Calculated properties

HSE06 hybrid DFT predicts that cubic InAu3 (Fm-3m) (remark: doubtful: it includes the strain energy of another functional's geometry) has a ΔH_f of -0.12 eV atom⁻¹. r2SCAN meta-GGA predicts that tetragonal Hf7Zn6 (I4/mmm) has a ΔH_f of -0.23 eV atom⁻¹. r2SCAN0 predicts that orthorhombic Pb2(VO)3(SeO3)5 (Pnma) has a ΔH_f of -1.55 eV atom⁻¹. r2SCAN meta-GGA gives monoclinic Cd3HgSe3Te (Cm) a ΔH_f of -0.59 eV atom⁻¹. GGA-PBEsol gives trigonal Y3Sb2S (P-3m1) a ΔH_f of -1.49 eV atom⁻¹. r2SCAN meta-GGA predicts that tetragonal ScZr4Cu (P4/mmm) has a ΔH_f of -0.02 eV atom⁻¹. r2SCAN+rVV10 predicts that orthorhombic BrF5 (Cmc2_1) has a ΔH_f of -1.03 eV atom⁻¹. r2SCAN+rVV10 predicts that tetragonal MgZnTe2 (I-42d) has a ΔH_f of -0.77 eV atom⁻¹. r2SCAN meta-GGA predicts that monoclinic Zn2TiMoN4 (Pm) has a ΔH_f of -0.63 eV atom⁻¹. r2SCAN+rVV10 predicts that tetragonal NaLi2CuBr4 (I-42m) has a ΔH_f of -1.34 eV atom⁻¹. r2SCAN meta-GGA gives orthorhombic MoNi2 (Cmcm) a ΔH_f of -0.03 eV atom⁻¹. r2SCAN+rVV10 gives monoclinic SrLaNiRuO6 (Pc) a ΔH_f of -2.38 eV atom⁻¹.